DFT results

BaPdSnBi (space group Cmcm)
functional: r2SCAN+rVV10
second-order elastic constant C11: 82.8 GPa
second-order elastic constant C12: 37.3 GPa
second-order elastic constant C13: 30.7 GPa
second-order elastic constant C22: 92.6 GPa
second-order elastic constant C23: 52.2 GPa
second-order elastic constant C33: 103 GPa

AlSb (110) covered by Ir2Si (010)
functional: r2SCAN+rVV10
remark: this method failed a lab check: work of separation
separation work: 2.53 J m⁻²

MgGa2As2S4 (space group R-3m)
functional: r2SCAN with spin-orbit coupling
E_inv (r2SCAN, negative for inverted bands): 1.28 eV

NbVO4 (space group P2/c)
functional: DFT-HSE06
calculated E_gap: 2.8 eV

divanadium phosphide (V2P) (space group Pnnm), (100) surface plane
functional: DFT-r2SCAN
surface energy γ: 2.1 J m⁻²

Sc2Co2Si2C (space group C2/m)
functional: DFT-r2SCAN
magnitude of C_Q(Co): 26.1 MHz
Co NQR frequency ν_NQR (highest line): 5.59 MHz
main component V_zz of the EFG tensor at Si: 2.76 ×10²¹ V/m²
asymmetry parameter η of the Si EFG tensor: 0.25
main component V_zz of the EFG tensor at C: -3.08 ×10²¹ V/m²
asymmetry parameter η of the C EFG tensor: 0.47

CsK2In3Cl6 (space group C2/m)
functional: r2SCAN+rVV10
formation energy from the elements: -1.6 eV atom⁻¹

Lu2Ta2O7 (space group Fd-3m)
functional: HSE06 with spin–orbit coupling
electrical conductivity per relaxation time σ/τ of the undoped material at 300 K: 4.5 ×10¹⁸ per Ω m s
electrical conductivity per relaxation time σ/τ of the undoped material at 600 K: 8.4 ×10¹⁸ per Ω m s
electrical conductivity per relaxation time σ/τ of the undoped material at 900 K: 13 ×10¹⁸ per Ω m s

pyrargyrite Ag3SbS3 (space group R3c)
functional: r2SCAN and r2SCAN+rVV10
ε_inf: 8.53
optical index n: 2.92
birefringence Δn: 0.162
reflectance R (hν < E_g): 0.240
electronic polarisability: 26.2 Å³ per formula unit
highest polar longitudinal optical phonon frequency: 328 cm^-1
measured: refractive index = 3.1 (pyrargyrite, at 589 nm), size of the birefringence = 0.2 (pyrargyrite, at 589 nm, uniaxial negative)

Rb2Ac2HfSe6 (space group C2/m)
functional: r2SCAN+rVV10
E_hull: 65 meV/atom
cohesive energy: 4.82 eV atom⁻¹
mass per unit volume: 5.45 g/cm3
SOC-corrected formation energy: -1.884 eV atom⁻¹

Pd5Al (space group Cmmm)
functional: EAM (force field)
Hill shear modulus: 43.82 GPa
Young's modulus (Voigt–Reuss–Hill average): 120.6 GPa
Poisson's ratio ν_H in the Hill approximation: 0.376
speed of sound (longitudinal, polycrystalline): 4.627 km s⁻¹
polycrystalline shear wave velocity: 2.062 km s⁻¹
θ_D^el: 280.8 K

orthorhombic cesium alanate
functional: DFT-r2SCAN
remark: without LO-TO splitting
top zone-centre optical mode: 1806 cm^-1